Crystal, Space group, Case, Functional, Deformation potential constant for holes [eV]
CuTeSeI, P21/c, "temperature: 600, bands: hse06, carriers: holes, doping: 19", "strained cells' levels (r²SCAN, without spin-orbit coupling)", 1.3